{"formula": "Mg", "sg": "No. 139", "case": "(100) facet, terminated by half a layer of Mg over Mg", "xc": "DFT-r2SCAN", "directionally averaged tensile surface stress [N/m]": 0.9}
{"formula": "Na4FeO4", "sg": "No. 2", "case": "(001) facet, terminated by Na over O", "xc": "r2SCAN+U", "directionally averaged tensile surface stress [N/m]": -0.8}